{"compound": "NiAuTe4", "space_group": "P2/m", "method": "PBEsol+DMFT", "electronic heat capacity coefficient γ [mJ/(mol K²)]": 9.324}
{"compound": "NbSe2", "space_group": "R-3m", "method": "PBEsol+DMFT", "electronic heat capacity coefficient γ [mJ/(mol K²)]": 5.154, "measured": "NbSe2 (2H, P63/mmc): Sommerfeld coefficient 18.51 mJ/(mol K²)"}
{"compound": "CuCd2(PO4)2", "space_group": "P-1", "method": "DFT (r2SCAN)", "vibrational entropy (50 K) [J/(mol K)]": 23, "vibrational entropy (100 K) [J/(mol K)]": 75, "vibrational entropy (200 K) [J/(mol K)]": 173, "vibrational entropy (298 K) [J/(mol K)]": 252, "vibrational entropy (600 K) [J/(mol K)]": 432, "vibrational entropy (1000 K) [J/(mol K)]": 584}
{"compound": "Ca2Cu7Al12", "space_group": "P-3", "method": "DFT (r2SCAN)", "energy above hull [meV/atom]": 62, "cohesive energy [eV/atom]": 3.80, "states at Fermi level [per eV per atom]": 0.30, "unenhanced Sommerfeld coefficient [mJ/(mol K²)]": 14.7, "density [g/cm³]": 4.14}